Q: What does PBEsol+DMFT give for Cr3Si-type PtV₃?
A: The electronic heat capacity coefficient γ is 22.076 mJ/(mol K²).